{"compound": "Ca2ZnN2", "space_group": "I4/mmm", "system": "at p = 4 GPa", "method": "PBEsol", "lattice parameter along the a axis [Å]": 3.486, "c [Å]": 12.32, "D_calc [g/cm^3]": 3.851, "mean nearest-neighbour distance [Å]": 2.025, "smallest first-neighbour distance of calcium [Å]": 2.351, "longest Ca bond length in the first coordination shell [Å]": 2.472, "lab value": "Ca2ZnN2 (I4/mmm) at ambient pressure: a = 3.583, c = 12.658 Å"}
{"compound": "rock-salt silver bromide", "space_group": "Fm-3m", "method": "PBEsol", "lattice parameter along the a axis [Å]": 5.673, "D_calc [g/cm^3]": 6.831, "mean nearest-neighbour distance [Å]": 2.836, "smallest first-neighbour distance of bromine [Å]": 2.836, "longest Br bond length in the first coordination shell [Å]": 2.836, "lab value": "a = 5.77 Å (fcc), density = 6.47 g/cm³ (single crystal, 293 K)"}
{"compound": "rock-salt scandium nitride", "method": "PBEsol", "lattice parameter along the a axis [Å]": 4.466, "D_calc [g/cm^3]": 4.397, "mean nearest-neighbour distance [Å]": 2.233, "mean interatomic distance between scandium and its 6 nearest neighbouring atoms [Å]": 2.233, "lab value": "a = 4.505 Å (NaCl type), density = 4.21 g/cm³ (cubic, theoretical (fully dense) density)"}
{"compound": "GeSc2Se2Te2", "space_group": "Imm2", "method": "PBEsol", "lattice parameter along the a axis [Å]": 5.602, "lattice constant b [Å]": 5.690, "c [Å]": 11.14, "D_calc [g/cm^3]": 5.385, "mean nearest-neighbour distance [Å]": 2.693, "minimum atomic pair distance r_min [Å]": 2.605}
{"compound": "HfWO4", "space_group": "Cmmm", "method": "PBE", "lattice parameter along the a axis [Å]": 6.820, "lattice constant b [Å]": 6.997, "c [Å]": 3.062, "D_calc [g/cm^3]": 9.690, "mean nearest-neighbour distance [Å]": 2.045, "minimum atomic pair distance r_min [Å]": 2.020}
{"compound": "strontium cerate (SrCeO3)", "space_group": "P3m1", "method": "PBE", "lattice parameter along the a axis [Å]": 3.859, "c [Å]": 6.077}
{"compound": "Al4PAs3", "space_group": "R3m", "method": "r2SCAN", "lattice parameter along the a axis [Å]": 3.977, "c [Å]": 38.98, "D_calc [g/cm^3]": 3.393, "mean nearest-neighbour distance [Å]": 2.422}
{"compound": "germanium carbide (GeC)", "space_group": "R-3m", "method": "PBEsol", "lattice parameter along the a axis [Å]": 3.229, "c [Å]": 16.39, "D_calc [g/cm^3]": 5.695, "mean nearest-neighbour distance [Å]": 1.779, "smallest first-neighbour distance of germanium [Å]": 2.001, "longest Ge bond length in the first coordination shell [Å]": 2.001}
{"compound": "TiTaW2", "space_group": "P4/mmm", "method": "PBEsol", "lattice parameter along the a axis [Å]": 4.499, "c [Å]": 3.176, "D_calc [g/cm^3]": 15.41, "mean nearest-neighbour distance [Å]": 2.753}
{"compound": "Pt2CuAl", "space_group": "P4/mmm", "method": "r2SCAN", "lattice parameter along the a axis [Å]": 3.970, "c [Å]": 3.494, "D_calc [g/cm^3]": 14.50, "mean nearest-neighbour distance [Å]": 2.644}
{"compound": "Cd2Zn4S3Te3", "space_group": "Cm", "method": "r2SCAN", "lattice parameter along the a axis [Å]": 13.85, "lattice constant b [Å]": 4.183, "c [Å]": 11.81}
{"compound": "In2SeS", "system": "2D form, bilayer, 180° twist, Se above a hollow site", "method": "PBE+D3(BJ)", "lattice parameter along the a axis [Å]": 3.942, "mean nearest-neighbour distance [Å]": 2.594, "thickness excluding van der Waals radii [Å]": 13.41, "vertical separation of the two layer centers [Å]": 8.143}